Simulation summary

Calculations on LiCdN (space group R3m) with PET-OMat-S (machine-learned potential) yield a min. optical phonon freq. at Γ (imag. as negative) of 32.48 1/cm. With r2SCAN meta-GGA, we obtain for La₄RuIr (space group C2/c) an interband ε2 at 3 eV of 14 and an interband ε2 at 5 eV of 7.2.